DFT results

Within r2SCAN+U+rVV10, CrNaBr4 (C2/m) is found to have a net spin moment of 0.5 μ_B/atom.
NpCrSr2S6 (P21/c) was studied in r²SCAN, where its net spin moment equals 0.5 μ_B/atom.
CrLi2Br4 (C2/m) (under biaxial strain of +0.8% in the (010) plane) was studied in HSE, where its net spin moment equals 0.0 μ_B/atom.
VK5I8 (Cmmm) was studied in r2SCAN+U+rVV10, where its net spin moment equals 0.1 μ_B/atom.
PuCrMgO6 (P-31c) was studied in r2SCAN+U, where its net spin moment equals 0.4 μ_B/atom.
NiInF6 (R-3) (uniaxial strain ε = +1.5% along [0001]) was studied in N12, where its net spin moment equals 0.1 μ_B/atom.
FePS3 (C2/m) was studied in PBE+U (remark: in its own antiferromagnetic order), where its net spin moment equals 0.0 μ_B/atom.
V3Te4 (C2/m) (shear strain of +4.5% between the [100] and [010] directions) was studied in r²SCAN, where its net spin moment equals 1.0 μ_B/atom.
RhNiCa2 (R3m) was studied in r2SCAN+rVV10, where its net spin moment equals 0.1 μ_B/atom.
Within GGA-PBEsol, AlTiO3 (R3m) is found to have a net spin moment of 0.2 μ_B/atom.
Within DFT-LDA, CoPtNi2 (P4/mmm) is found to have a net spin moment of 0.8 μ_B/atom.
Within r2SCAN+U, V2RuPaO8 (Cmmm) is found to have a net spin moment of 0.0 μ_B/atom.
Within r²SCAN, Ni2HgSe3 (P-3m1) is found to have a net spin moment of 0.0 μ_B/atom.
NiCo3Cr (P-1) was studied in r²SCAN, where its net spin moment equals 0.5 μ_B/atom.
PbZnCo2 (Immm) was studied in HSE (remark: doubtful: this method may have relaxed the cell to another structure than the given one), where its net spin moment equals 1.0 μ_B/atom.
La4AuGe (Pnma) was studied in r²SCAN, where its net spin moment equals 0.2 μ_B/atom.